DFT results

Compound, Space group, Functional, Remark, Total spin moment per formula unit [μB]
CuAl₂SiTe₆, "R-3m, rhombohedral", r²SCAN+rVV10, -, 0.00
K₂TiBr₆ (potassium hexabromotitanate), "P2₁/c, monoclinic", r²SCAN+rVV10, -, 0.00
Sr₃Sc₂O₆, "I4/mmm, tetragonal", r2SCAN, -, 0.00
Fe₃N (triiron nitride), "P6₃22, hexagonal", r2SCAN, -, 7.21
luzonite-type InGa₃As₄, -, r2SCAN, -, 0.00
VRuTe₃, "R-3, rhombohedral", PBEsol, another spin order may be lower, 1.51
LaOsI, "P-3m1, trigonal", r²SCAN+rVV10, -, 0.00
VCoAu, "P4/nmm, tetragonal", PBEsol, the magnetic order is undecided, 0.00
Ag₂HgGeSeS₃, "Pc, monoclinic", r²SCAN+rVV10, -, 0.00
Cr3FeCo4, I4/mmm, PBEsol+SOC, doubtful; other calculations of this phase find no net moment, 1.67
Nd₂ZnVO₆, "P4/mmm, tetragonal", HSEsol, another spin order may be lower, 7.0
Cu₃Zn(P₂O₇)₂, "P2₁/c, monoclinic", r²SCAN+U, -, 0.00
Li₄Ba₂TlBi₃, "P-4m2, tetragonal", r²SCAN+rVV10, -, 0.70
Ti₂CuPd₅, "I4/mmm, tetragonal", HSEsol, other calculations of this phase find no net moment, 1.31
CaSc₂O₄ (calcium scandate), "Pnma, orthorhombic", r2SCAN, -, 0.00
Ta₃Mo₃S₂, "Amm2, orthorhombic", r²SCAN+rVV10, -, 0.00